tetragonal NaLaO2 (P4/nmm) | r²SCAN | static dielectric constant 8
SrTh2N2F4 (I4/mmm) | r²SCAN | static dielectric constant 15